NiCu [R3̄m], neutral copper vacancy defect, 36-atom supercell, Ni-rich conditions by PET-OMat-S (machine-learned potential) => formation energy 1.2 eV
C₃H₄AgN₃ [Pna2₁] by r²SCAN+rVV10 and r²SCAN => elastic constant (C11) 71.3 GPa, elastic constant (C12) 49.4 GPa, elastic constant (C13) 15.5 GPa, elastic constant (C22) 91.3 GPa, elastic constant (C23) 16.7 GPa, elastic constant (C33) 25.9 GPa
Sc₁₃Hf₁₅N₂₉ [R3m] by r²SCAN+rVV10 => mean surface energy of the equilibrium shape 0.92 J/m², share of the equilibrium shape on its main form of face 78 %, flatness of the equilibrium shape 6.65, elongation of the equilibrium shape 1, sphericity of the equilibrium shape 0.53, formation energy of a 5 nm particle -1.988 eV per atom
C2H3K2O5P [P21/c] by r²SCAN+rVV10 => formation energy -1.5 eV/atom
VCrRh [P4/nmm] by r2SCAN => plasma frequency 3.59 eV, rms Fermi velocity 3.25 ×10⁵ m/s, resistivity times mean free path 14.4 ×10⁻¹⁶ Ω m², lowest plasma frequency 1.37 eV, highest plasma frequency 4.28 eV, resistivity times mean free path along best axis 10.0 ×10⁻¹⁶ Ω m²
Cu₁.₅Ag₁.₅PSe₄ [Pmn2₁], random alloy by r2SCAN => volume 22 Å³/atom
Pb₄ZrTi₃O₁₂ [I4mm] by r2SCAN => rms displacement at 298 K (Pb, c) 0.088 Å, rms displacement at 298 K (Pb, perpendicular to c) 0.103 Å, rms displacement at 298 K (Zr, c) 0.080 Å, rms displacement at 298 K (Zr, perpendicular to c) 0.060 Å, rms displacement at 298 K (Ti, c) 0.078 Å, rms displacement at 298 K (Ti, perpendicular to c) 0.068 Å
Tl₅Se₂Br [I4/mcm] by r²SCAN+rVV10 => electron mass (in the ab plane) 0.28 m_e, electron mass (along c) 0.18 m_e